{"formula": "Si2Se3S", "sg": "P21", "xc": "rVV10", "cell volume V [Å³]": 311.7, "number of atoms in the cell": 12}
{"formula": "Pt2SSe2Te", "sg": "P3m1, trigonal", "xc": "PBE+D3(BJ)", "volume of the conventional unit cell [Å³]": 122.9, "number of formula units Z": 1}